amorphous LuScO3 on GaN / dielectric-dependent PBE0 (remark: a learned potential made the glass) / calculated insulator band gap 5.808 eV